DFT results

| formula | space group | method | result |
|---|---|---|---|
| Fe2IrMn | P4/mmm | r2SCAN meta-GGA | average atomic basin volume of manganese from Bader analysis 10.2 Å³; average atomic basin volume of iron from Bader analysis 11.1 Å³; average atomic basin volume of iridium from Bader analysis 18.9 Å³ |
| HfPt6Zr | P4/mmm | r2SCAN meta-GGA | average atomic basin volume of hafnium from Bader analysis 11.4 Å³; average atomic basin volume of zirconium from Bader analysis 11.4 Å³; average atomic basin volume of platinum from Bader analysis 17.8 Å³ |